Calculated properties

Crystal & Space group & Functional & Result \\
\hline
GeSi3 & R-3 & PBEsol & volume of the conventional unit cell (hexagonal axes) 446.1 Å³; number of atoms in the cell 24 \\
strontium gold arsenide (SrAuAs) & Cmcm, orthorhombic & PBEsol & unit-cell volume (Z = 4) 302.8 Å³; volume per atom 25.23 Å³ \\
Hf-Sc-In compound Hf$_5$Sc$_3$In & Fmm2, orthorhombic & r2SCAN & conventional cell volume (36 atoms) 814.2 Å³ \\
CuAuSn8 & C222 & r2SCAN & unit cell volume (20 atoms) 494.6 Å³ \\
indium titanium molybdenum oxide (In$_{11}$TiMo$_{12}$O$_{48}$) & P1, triclinic & r2SCAN+U & unit cell volume 861.8 Å³; number of formula units Z 1 \\
Ru-Co compound RuCo$_2$ & P-3m1, trigonal & SevenNet-l3i5 (machine-learned potential) & cell volume 36.19 Å³; number of atoms in the cell 3 \\
tantalum phosphide (Ta$_5$P$_6$) & P6$_3$/mcm, hexagonal & PET-OMat-S (machine-learned potential) & volume of the unit cell 368.6 Å³; number of formula units Z 2; volume per atom 16.75 Å³ \\
TaW2 & Fd-3m & LDA & volume of the unit cell (24 atoms) 401.1 Å³ \\
In$_4$NAs$_3$ & Pmm2, orthorhombic & CHGNet 0.3.0 (machine-learned potential) & unit-cell volume 203.7 Å³; number of formula units Z 1 \\
Pd-Hg compound Pd$_3$Hg & I4/mmm, tetragonal & HSE12s & conventional cell volume (Z = 2) 129.3 Å³ \\
orthorhombic Ba2SiO4 & Pnma & AM05 & volume of the conventional unit cell 444.4 Å³; number of formula units Z 4; volume per atom 15.87 Å³ \\
CsCl-type PdCu & - & MS2 & volume of the conventional unit cell (Z = 1) 26.08 Å³; volume per atom 13.04 Å³ \\